Computed values

[r2SCAN meta-GGA] cubic TaMn4Zn (space group F-43m): imaginary part of the dielectric constant due to interband transitions at 0.5 eV = 79, imaginary part of the dielectric constant due to interband transitions at 0.75 eV = 56, imaginary part of the dielectric constant due to interband transitions at 1 eV = 53, imaginary part of the dielectric constant due to interband transitions at 1.25 eV = 54, imaginary part of the dielectric constant due to interband transitions at 1.5 eV = 43, imaginary part of the dielectric constant due to interband transitions at 2 eV = 33
[r2SCAN meta-GGA] hexagonal Ti3Cu4Si2 (space group P-62m): imaginary part of the dielectric constant due to interband transitions at 0.5 eV = 45, imaginary part of the dielectric constant due to interband transitions at 0.75 eV = 37, imaginary part of the dielectric constant due to interband transitions at 1 eV = 33, imaginary part of the dielectric constant due to interband transitions at 1.25 eV = 32, imaginary part of the dielectric constant due to interband transitions at 1.5 eV = 30, imaginary part of the dielectric constant due to interband transitions at 2 eV = 27
[r2SCAN meta-GGA] SrMgPdGa2 (space group Imm2): imaginary part of the dielectric constant due to interband transitions at 3 eV = 8.6, imaginary part of the dielectric constant due to interband transitions at 5 eV = 4.1
[r2SCAN meta-GGA] tetragonal ScHf2Al2 (space group P4/mbm): imaginary part of the dielectric constant due to interband transitions at 3 eV = 11, imaginary part of the dielectric constant due to interband transitions at 5 eV = 8.5
[r2SCAN meta-GGA] ZrCoNiIn (space group F-43m): imaginary part of the dielectric constant due to interband transitions at 0.5 eV = 8.4, imaginary part of the dielectric constant due to interband transitions at 0.75 eV = 10, imaginary part of the dielectric constant due to interband transitions at 1 eV = 15, imaginary part of the dielectric constant due to interband transitions at 1.25 eV = 18, imaginary part of the dielectric constant due to interband transitions at 1.5 eV = 22, imaginary part of the dielectric constant due to interband transitions at 2 eV = 24
[r2SCAN meta-GGA] cubic MgCu4Au (space group F-43m): imaginary part of the dielectric constant due to interband transitions at 3 eV = 9.0, imaginary part of the dielectric constant due to interband transitions at 5 eV = 2.8
[r2SCAN meta-GGA] tetragonal FeNiP (space group I-4m2): imaginary part of the dielectric constant due to interband transitions at 0.5 eV = 40, imaginary part of the dielectric constant due to interband transitions at 0.75 eV = 55, imaginary part of the dielectric constant due to interband transitions at 1 eV = 43, imaginary part of the dielectric constant due to interband transitions at 1.25 eV = 32, imaginary part of the dielectric constant due to interband transitions at 1.5 eV = 30, imaginary part of the dielectric constant due to interband transitions at 2 eV = 21
[r2SCAN meta-GGA] tetragonal Ti2Pd9Al (space group P4/mmm): imaginary part of the dielectric constant due to interband transitions at 3 eV = 23, imaginary part of the dielectric constant due to interband transitions at 5 eV = 6.1
[r2SCAN meta-GGA] monoclinic Ca3Pd2Sn4 (space group C2/m): imaginary part of the dielectric constant due to interband transitions at 3 eV = 13, imaginary part of the dielectric constant due to interband transitions at 5 eV = 5.9
[r2SCAN meta-GGA] cubic UIr3 (space group Pm-3m): imaginary part of the dielectric constant due to interband transitions at 0.5 eV = 38, imaginary part of the dielectric constant due to interband transitions at 0.75 eV = 39, imaginary part of the dielectric constant due to interband transitions at 1 eV = 50, imaginary part of the dielectric constant due to interband transitions at 1.25 eV = 49, imaginary part of the dielectric constant due to interband transitions at 1.5 eV = 36, imaginary part of the dielectric constant due to interband transitions at 2 eV = 21
[r2SCAN meta-GGA] tetragonal CaNi4Si4 (space group I4/m): imaginary part of the dielectric constant due to interband transitions at 3 eV = 14, imaginary part of the dielectric constant due to interband transitions at 5 eV = 10
[r²SCAN+rVV10] Ag2HgGeSe4 (space group I-42m): imaginary part of the dielectric constant due to interband transitions at 0.5 eV = 3.0, imaginary part of the dielectric constant due to interband transitions at 0.75 eV = 2.9, imaginary part of the dielectric constant due to interband transitions at 1 eV = 3.0, imaginary part of the dielectric constant due to interband transitions at 1.25 eV = 3.6, imaginary part of the dielectric constant due to interband transitions at 1.5 eV = 5.4, imaginary part of the dielectric constant due to interband transitions at 2 eV = 5.7
[r2SCAN meta-GGA] Ti2Co2Pd (space group P4/mbm): imaginary part of the dielectric constant due to interband transitions at 3 eV = 25, imaginary part of the dielectric constant due to interband transitions at 5 eV = 8.9
[r2SCAN meta-GGA] tetragonal Cu2Ga3Al (space group P-4m2): imaginary part of the dielectric constant due to interband transitions at 0.5 eV = 81, imaginary part of the dielectric constant due to interband transitions at 0.75 eV = 34, imaginary part of the dielectric constant due to interband transitions at 1 eV = 16, imaginary part of the dielectric constant due to interband transitions at 1.25 eV = 12, imaginary part of the dielectric constant due to interband transitions at 1.5 eV = 9.9, imaginary part of the dielectric constant due to interband transitions at 2 eV = 14
[r2SCAN meta-GGA] orthorhombic Ca3Pd4P4 (space group Pmmm): imaginary part of the dielectric constant due to interband transitions at 0.5 eV = 42, imaginary part of the dielectric constant due to interband transitions at 0.75 eV = 26, imaginary part of the dielectric constant due to interband transitions at 1 eV = 18, imaginary part of the dielectric constant due to interband transitions at 1.25 eV = 17, imaginary part of the dielectric constant due to interband transitions at 1.5 eV = 13, imaginary part of the dielectric constant due to interband transitions at 2 eV = 8.9
[r2SCAN meta-GGA] tetragonal Ca2InGa7 (space group P-4m2): imaginary part of the dielectric constant due to interband transitions at 0.5 eV = 54, imaginary part of the dielectric constant due to interband transitions at 0.75 eV = 26, imaginary part of the dielectric constant due to interband transitions at 1 eV = 17, imaginary part of the dielectric constant due to interband transitions at 1.25 eV = 18, imaginary part of the dielectric constant due to interband transitions at 1.5 eV = 27, imaginary part of the dielectric constant due to interband transitions at 2 eV = 32
[r2SCAN meta-GGA] tetragonal YRh2Si2 (space group P4/nmm): imaginary part of the dielectric constant due to interband transitions at 0.5 eV = 59, imaginary part of the dielectric constant due to interband transitions at 0.75 eV = 53, imaginary part of the dielectric constant due to interband transitions at 1 eV = 39, imaginary part of the dielectric constant due to interband transitions at 1.25 eV = 25, imaginary part of the dielectric constant due to interband transitions at 1.5 eV = 18, imaginary part of the dielectric constant due to interband transitions at 2 eV = 13
[r2SCAN meta-GGA] tetragonal RhPd3 (space group I4/mmm): imaginary part of the dielectric constant due to interband transitions at 3 eV = 11, imaginary part of the dielectric constant due to interband transitions at 5 eV = 4.9
[r2SCAN meta-GGA] orthorhombic DyOsB2 (space group Pnma): imaginary part of the dielectric constant due to interband transitions at 0.5 eV = 61, imaginary part of the dielectric constant due to interband transitions at 0.75 eV = 26, imaginary part of the dielectric constant due to interband transitions at 1 eV = 17, imaginary part of the dielectric constant due to interband transitions at 1.25 eV = 16, imaginary part of the dielectric constant due to interband transitions at 1.5 eV = 21, imaginary part of the dielectric constant due to interband transitions at 2 eV = 19
[r2SCAN meta-GGA] tetragonal Pd15AlSn4 (space group P4/mmm): imaginary part of the dielectric constant due to interband transitions at 0.5 eV = 43, imaginary part of the dielectric constant due to interband transitions at 0.75 eV = 37, imaginary part of the dielectric constant due to interband transitions at 1 eV = 37, imaginary part of the dielectric constant due to interband transitions at 1.25 eV = 51, imaginary part of the dielectric constant due to interband transitions at 1.5 eV = 48, imaginary part of the dielectric constant due to interband transitions at 2 eV = 33
[r2SCAN meta-GGA] tetragonal La2AgGa (space group P4/mmm): imaginary part of the dielectric constant due to interband transitions at 0.5 eV = 37, imaginary part of the dielectric constant due to interband transitions at 0.75 eV = 42, imaginary part of the dielectric constant due to interband transitions at 1 eV = 40, imaginary part of the dielectric constant due to interband transitions at 1.25 eV = 43, imaginary part of the dielectric constant due to interband transitions at 1.5 eV = 27, imaginary part of the dielectric constant due to interband transitions at 2 eV = 20
[r2SCAN meta-GGA] tetragonal TiNb2Rh (space group P4mm): imaginary part of the dielectric constant due to interband transitions at 3 eV = 20, imaginary part of the dielectric constant due to interband transitions at 5 eV = 12
[r2SCAN meta-GGA] hexagonal Ta2Cr3Cu (space group P63/mmc): imaginary part of the dielectric constant due to interband transitions at 3 eV = 20, imaginary part of the dielectric constant due to interband transitions at 5 eV = 12
[r2SCAN meta-GGA] tetragonal YScPdZn (space group P4mm): imaginary part of the dielectric constant due to interband transitions at 3 eV = 7.7, imaginary part of the dielectric constant due to interband transitions at 5 eV = 9.3
[r²SCAN+rVV10] Ca4La2Sb3O2 (space group I4/mmm): imaginary part of the dielectric constant due to interband transitions at 3 eV = 5.6, imaginary part of the dielectric constant due to interband transitions at 5 eV = 9.2
[r2SCAN meta-GGA] trigonal AcNiSbH (space group P3m1): imaginary part of the dielectric constant due to interband transitions at 0.5 eV = 24, imaginary part of the dielectric constant due to interband transitions at 0.75 eV = 15, imaginary part of the dielectric constant due to interband transitions at 1 eV = 10, imaginary part of the dielectric constant due to interband transitions at 1.25 eV = 6.4, imaginary part of the dielectric constant due to interband transitions at 1.5 eV = 3.8, imaginary part of the dielectric constant due to interband transitions at 2 eV = 6.2
[r2SCAN meta-GGA] AlB2-type HfB2 (space group P6/mmm): imaginary part of the dielectric constant due to interband transitions at 3 eV = 15, imaginary part of the dielectric constant due to interband transitions at 5 eV = 8.1
[r2SCAN meta-GGA] cubic Zr6Os7Ga16 (space group Fm-3m): imaginary part of the dielectric constant due to interband transitions at 3 eV = 10, imaginary part of the dielectric constant due to interband transitions at 5 eV = 12
[r2SCAN meta-GGA] ZrRe2 (space group P63/mmc): imaginary part of the dielectric constant due to interband transitions at 3 eV = 21, imaginary part of the dielectric constant due to interband transitions at 5 eV = 12
[r2SCAN meta-GGA] orthorhombic Sr2Ag3Zn (space group Fmmm): imaginary part of the dielectric constant due to interband transitions at 0.5 eV = 46, imaginary part of the dielectric constant due to interband transitions at 0.75 eV = 17, imaginary part of the dielectric constant due to interband transitions at 1 eV = 9.8, imaginary part of the dielectric constant due to interband transitions at 1.25 eV = 16, imaginary part of the dielectric constant due to interband transitions at 1.5 eV = 19, imaginary part of the dielectric constant due to interband transitions at 2 eV = 11
[r2SCAN meta-GGA] tetragonal CePd2Ge2 (space group I4/mmm): imaginary part of the dielectric constant due to interband transitions at 3 eV = 8.5, imaginary part of the dielectric constant due to interband transitions at 5 eV = 8.9
[r2SCAN meta-GGA] orthorhombic Sc2TaRh3 (space group Cmmm): imaginary part of the dielectric constant due to interband transitions at 3 eV = 12, imaginary part of the dielectric constant due to interband transitions at 5 eV = 14